Calculated properties

compound, symmetry, functional, result
CaMgBe4As4, P-3m1, r²SCAN+rVV10, conventional cell volume (Z = 1) 166.1 Å³
Mg4La4BiSb3O2, Amm2, HSE06, unit-cell volume 657.6 Å³; number of atoms in the cell 28
Sr-gehlenite (Sr2Al2SiO7), Cmm2, r2SCAN, conventional cell volume 649.4 Å³; number of atoms in the cell 48
SrTaPt, P4/nmm, r2SCAN, conventional cell volume 153.8 Å³; number of formula units Z 2; volume per atom 25.63 Å³
Ti2V2AlC3, P63/mmc, r2SCAN, volume of the conventional unit cell 177.1 Å³; number of atoms in the cell 16; volume per atom 11.07 Å³
Rb6MnInO6, P2/m, r²SCAN+U, cell volume 618.0 Å³; number of formula units Z 2; volume per atom 22.07 Å³
arsenopyrite-type FeAsSe, -, PBEsol, unit cell volume (12 atoms) 184.6 Å³
Y2ZnGeN4, I-4, HSE06, unit cell volume (16 atoms) 231.5 Å³; volume per atom 14.47 Å³
SrCu2O2, I41/amd, PET-OMat-S (machine-learned potential), volume of the unit cell 300.0 Å³; number of formula units Z 4; volume per atom 15.00 Å³
TiCo2As2, P-3m1, PBEsol, cell volume V 71.30 Å³; number of atoms in the cell 5
V2Se5, Pmmn, PBEsol, cell volume V (14 atoms) 347.1 Å³; volume per atom 24.79 Å³
B3 zinc(II) oxide, -, r2SCAN, cell volume (8 atoms) 94.94 Å³; volume per atom 11.87 Å³